{"formula": "amorphous HfO₂/Ta₂O₅-doped ZrO₂ (14.7 mol% HfO₂ and 5.3 mol% Ta₂O₅)", "xc": "r²SCAN+rVV10", "remark": "a learned potential made the glass", "harmonic heat capacity (500 K) [J/(g K)]": 0.468, "harmonic heat capacity (600 K) [J/(g K)]": 0.484}
{"formula": "amorphous Al74Y16B10 oxynitride with 49% N", "xc": "r²SCAN+rVV10", "remark": "a learned potential made the glass", "harmonic heat capacity (500 K) [J/(g K)]": 0.853, "harmonic heat capacity (600 K) [J/(g K)]": 0.899}
{"formula": "amorphous Ta60Nb40 oxide", "xc": "r²SCAN+rVV10", "remark": "a learned potential made the glass", "harmonic heat capacity (100 K) [J/(g K)]": 0.149, "harmonic heat capacity (150 K) [J/(g K)]": 0.221, "harmonic heat capacity (200 K) [J/(g K)]": 0.275, "harmonic heat capacity (250 K) [J/(g K)]": 0.316, "harmonic heat capacity (300 K) [J/(g K)]": 0.347, "harmonic heat capacity (400 K) [J/(g K)]": 0.388}
{"formula": "a-B₂O₃-Na₂O (35 mol% Na₂O, balance B₂O₃)", "xc": "r²SCAN+rVV10", "remark": "a learned potential made the glass", "harmonic heat capacity (500 K) [J/(g K)]": 1.22, "harmonic heat capacity (600 K) [J/(g K)]": 1.30}
{"formula": "amorphous Si66Ba34 oxide", "xc": "r²SCAN+rVV10", "remark": "a learned potential made the glass", "harmonic heat capacity (500 K) [J/(g K)]": 0.597, "harmonic heat capacity (600 K) [J/(g K)]": 0.628}
{"formula": "a-Hf₀.₈Al₀.₂OxNy (N/(N+O) = 0.5)", "xc": "r²SCAN+rVV10", "remark": "a learned potential made the glass", "harmonic heat capacity (500 K) [J/(g K)]": 0.323, "harmonic heat capacity (600 K) [J/(g K)]": 0.336}
{"formula": "amorphous B52Si48 oxide", "xc": "r²SCAN+rVV10", "remark": "a learned potential made the glass", "harmonic heat capacity (100 K) [J/(g K)]": 0.298, "harmonic heat capacity (150 K) [J/(g K)]": 0.448, "harmonic heat capacity (200 K) [J/(g K)]": 0.580, "harmonic heat capacity (250 K) [J/(g K)]": 0.696, "harmonic heat capacity (300 K) [J/(g K)]": 0.796, "harmonic heat capacity (400 K) [J/(g K)]": 0.958}
{"formula": "amorphous Si65Al18Ti11Zr6 oxide", "xc": "r²SCAN+rVV10", "remark": "a learned potential made the glass", "harmonic heat capacity (500 K) [J/(g K)]": 0.905, "harmonic heat capacity (600 K) [J/(g K)]": 0.960}